First-principles data

compound  symmetry  functional  result
CaMg₂Ir₄Ge₂  I4/mmm, no. 139  r²SCAN  volume of the conventional unit cell 300.6 Å³; number of atoms in the cell 18; volume per atom 16.70 Å³
Zr₃C₂Bi  P6₃/mmc, no. 194  r²SCAN  cell volume V 202.1 Å³; number of atoms in the cell 12
Sr₂CoTeO₆  I4/m, no. 87  PBE  unit cell volume (20 atoms) 263.9 Å³
CsPbI3  Pm-3m  PBE  volume of the unit cell (Z = 1) 264.1 Å³
MgCdHgTe3  C222  PET-MAD-S 1.6+D3(BJ) (machine-learned potential)  cell volume V (24 atoms) 818.4 Å³
Cm2H4Te  R-3m  r²SCAN  volume of the unit cell (hexagonal axes, 21 atoms) 309.3 Å³
In₂Ga₃  R-3m, no. 166  r²SCAN  unit-cell volume (hexagonal axes) 645.6 Å³; number of formula units Z 6
AgAu₄Zn₃  I4/mmm, no. 139  r²SCAN  volume of the conventional unit cell 257.6 Å³; number of atoms in the cell 16; volume per atom 16.10 Å³
HfCo5  P6/mmm  r²SCAN  volume of the unit cell (Z = 1) 76.26 Å³
MgTaNi₂  P4/mmm, no. 123  HSEsol  unit cell volume (4 atoms) 57.99 Å³; volume per atom 14.50 Å³
Rb₃Na₂TlBi₂  P3m1, no. 156  r²SCAN+rVV10  unit cell volume 318.6 Å³; number of atoms in the cell 8
CdHg₅S₆  Pm, no. 6  SevenNet-l3i5+D3(BJ) (machine-learned potential)  cell volume (Z = 1) 311.5 Å³